Computed values

Calculations on MgBi2O6 (P-421m) with SevenNet-0 (machine-learned potential) yield a conventional cell volume of 247.5 Å³ and a number of atoms in the cell of 18.
Calculations on Zr3Sn (Cmcm) with PET-OMat-S (machine-learned potential) yield a conventional cell volume (Z = 4) of 357.7 Å³.
Calculations on Cd4Hg2S4TeSe (P1, no. 1) with DFT-r2SCAN yield a conventional cell volume (12 atoms) of 331.4 Å³.
With DFT-HSE06, we obtain for Mg2Ga3AlN4 (P3m1, no. 156) a conventional cell volume of 114.9 Å³ and a number of formula units Z of 1.
With BEEF-vdW, we obtain for TiCr2CN2 (P3m1, no. 156) a conventional cell volume (Z = 1) of 52.76 Å³ and a volume per atom of 8.793 Å³.
With PET-OMat-S (machine-learned potential), we obtain for Nb6IrPd (I4/mmm) a conventional cell volume (16 atoms) of 279.6 Å³ and a volume per atom of 17.48 Å³.
With DFT-PBE, we obtain for Zr2NbN3 (C2/m, no. 12) a conventional cell volume (Z = 4) of 279.8 Å³.
With SOGGA, we obtain for ordered Ba0.5Sr0.5PbSe2 (P2/m, no. 10) a conventional cell volume of 241.6 Å³ and a number of atoms in the cell of 8.
With r2SCAN+D4, we obtain for ordered WSe0.5S1.5 (P-6m2, no. 187) a conventional cell volume of 226.0 Å³, a number of atoms in the cell of 12 and a volume per atom of 18.83 Å³.
With HSE06+D3(BJ), we obtain for HgGaSSe (R3m, no. 160) a conventional cell volume (hexagonal axes, 24 atoms) of 547.4 Å³ and a volume per atom of 22.81 Å³.
With DFT (LDA), we obtain for CrMn2Ru (Fm-3m) (remark: doubtful) a conventional cell volume of 184.8 Å³, a number of atoms in the cell of 16 and a volume per atom of 11.55 Å³.
Calculations on K3ScI6 (Fm-3m, no. 225) with PET-OMat-S (machine-learned potential) yield a conventional cell volume (40 atoms) of 1938 Å³.